DFT results

1. Cs5ZrTiF13 (P3m1): QSGW least direct gap by QSGW 8.90 eV